First-principles data

trigonal AlHg2KTe4 [P3121], temperature: 200 / DFT (r2SCAN) / κL along c at 200 K (r2SCAN-BTE) 0.21 W/(m K)